Simulation summary

DFT-r2SCAN predicts that Y3Ir8In (R3m, No. 160) has a plasma frequency of 2.87 eV, a rms Fermi velocity of 2.43 ×10⁵ m/s, a resistivity times mean free path of 15.5 ×10⁻¹⁶ Ω m², a lowest plasma frequency of 2.86 eV, a highest plasma frequency of 2.90 eV and a resistivity times mean free path along best axis of 15.3 ×10⁻¹⁶ Ω m². r2SCAN+U+rVV10 predicts that Fe2PuI8 (C2/m, No. 12) has a magnetic moment of 0.00 μB/atom. DFT-r2SCAN predicts that Os2AsP3 (Pm, No. 6) has an energy above hull of 13 meV/atom, a cohesive energy of 5.39 eV/atom, a density of 9.89 g/cm³ and a formation energy with spin-orbit coupling of -0.497 eV/atom. r2SCAN+rVV10 predicts that a BiITe/InSe heterobilayer has a binding energy of 11.5 meV/Å², a spacing of 3.58 Å and an interface dipole of -0.0333 eV. HSE06 + spin-orbit coupling gives Sc2GeSe4 (Fd-3m) a undoped Seebeck coefficient (600 K) of 182 μV/K and a undoped Seebeck coefficient (900 K) of 171 μV/K. DFT-HSE06 predicts that TiRu2NiAl2 (Cmmm, No. 65) (cell parameters taken from TiRu2RhAl2) has a lowest optical phonon at the zone centre (negative if imaginary) of 162.6 cm⁻¹. HSE06 + spin-orbit coupling predicts that mobile electrons in BaSnSi2O6 (Cmcm, No. 63) has a Seebeck coefficient at 300 K (doping 1e+18 per cm³) of -530 μV/K, a Seebeck coefficient at 300 K (doping 1e+19 per cm³) of -334 μV/K, a Seebeck coefficient at 300 K (doping 1e+20 per cm³) of -151 μV/K and a Seebeck coefficient at 300 K (doping 1e+21 per cm³) of -44 μV/K. HISS+SOC predicts that MgNb2Si2 (P4/mbm, No. 127) (cell parameters taken from MgMo2Si2) has a calculated band gap of 0.00 eV. DFT-r2SCAN gives LiBeSb (P63mc) an isochoric specific heat at 298 K of 0.464 J/(g K). DFT-HSE06 gives CoGe (cobalt monogermanide) (Pnma, No. 62) ((010)-plane biaxial strain: -1%) a volume of 12.5 Å³/atom. DFT-r2SCAN gives β-lanthanum disulfide (for T = 600 K) a lattice thermal conductivity within one 100 nm grain (a) of 1.3 W/(m K), a lattice thermal conductivity within one 100 nm grain (b) of 1.1 W/(m K) and a lattice thermal conductivity within one 100 nm grain (c) of 1.4 W/(m K). DFT-r2SCAN gives Hf2Zr3Rh (Cmmm, No. 65) a mean Bader basin volume (Hf) of 21.1 Å³, a mean Bader basin volume (Zr) of 19.4 Å³ and a mean Bader basin volume (Rh) of 25.5 Å³.